{"compound": "ordered Hg0.25Zn0.75Se", "space_group": "Pmn2_1, #31", "system": "Zn vacancy defect (VZn), site 2a at 0 0.83 0.49", "method": "DFT-HSE06", "charge-state transition level (2+/0) referenced to the VBM [eV]": 0.19, "charge-state transition level (2+/0) under the CBM [eV]": 1.51, "charge-state transition level (0/2-) referenced to the VBM [eV]": 0.73, "charge-state transition level (0/2-) under the CBM [eV]": 0.96}
{"compound": "sodium rhodium zirconium oxide (NaRhZrO4)", "space_group": "Imma, #74", "system": "native Zr interstitial (Zr_{i})", "method": "r²SCAN with HSE06 band edges", "remark": "further charges may be stable", "charge-state transition level (4+/3+) referenced to the VBM [eV]": 1.45, "charge-state transition level (4+/3+) under the CBM [eV]": 1.63, "charge-state transition level (3+/2+) referenced to the VBM [eV]": 1.62, "charge-state transition level (3+/2+) under the CBM [eV]": 1.46}
{"compound": "ZnAsF5", "space_group": "C2/c, #15", "system": "native Zn interstitial (Zn_{i})", "method": "r²SCAN with HSE06 band edges", "remark": "further charges may be stable; From another starting structure this defect rearranged the whole cell, so a lower form exists, its energies are upper limits, and its levels may be wrong", "charge-state transition level (2+/0) referenced to the VBM [eV]": 3.58, "charge-state transition level (2+/0) under the CBM [eV]": 2.95}
{"compound": "Ruddlesden-Popper Ba2ZrO4", "space_group": "I4/mmm", "system": "Cl on O's site, site 4e at 0 0 0.16", "method": "DFT-HSE06", "remark": "further charges may be stable", "charge-state transition level (1+/0) referenced to the VBM [eV]": 4.60, "charge-state transition level (1+/0) under the CBM [eV]": 0.00}
{"compound": "ordered In0.5Al0.5N", "space_group": "Pmc2_1, #26", "system": "O incorporated on the N sublattice (ON), site 2b at 0.5 0.37 0.15", "method": "DFT-HSE06", "charge-state transition level (1+/0) referenced to the VBM [eV]": 2.48, "charge-state transition level (1+/0) under the CBM [eV]": 0.03}
{"compound": "Sr5Ge2N6", "space_group": "C2/c", "system": "C on N's site, site 8f at 0.22 0.07 0.44", "method": "r²SCAN with HSE06 band edges", "charge-state transition level (1+/0) referenced to the VBM [eV]": 0.23, "charge-state transition level (1+/0) under the CBM [eV]": 2.28, "charge-state transition level (0/1-) referenced to the VBM [eV]": 1.44, "charge-state transition level (0/1-) under the CBM [eV]": 1.07}
{"compound": "thallium vanadium selenide (Tl3VSe4)", "space_group": "I-43m, #217", "system": "Tl-on-Se antisite (Tl_{Se})", "method": "r²SCAN+rVV10 with HSE06 band edges", "charge-state transition level (2+/1+) referenced to the VBM [eV]": 1.08, "charge-state transition level (2+/1+) under the CBM [eV]": 1.22, "charge-state transition level (1+/0) referenced to the VBM [eV]": 2.04, "charge-state transition level (1+/0) under the CBM [eV]": 0.26}
{"compound": "magnesium mercury selenide (Mg2HgSe3)", "space_group": "Cc, #9", "system": "Se vacancy defect (VSe), site 4a at 0.37 0.09 0.12", "method": "DFT-HSE06", "charge-state transition level (2+/0) referenced to the VBM [eV]": 1.29, "charge-state transition level (2+/0) under the CBM [eV]": 0.91, "charge-state transition level (0/2-) referenced to the VBM [eV]": 2.16, "charge-state transition level (0/2-) under the CBM [eV]": 0.04}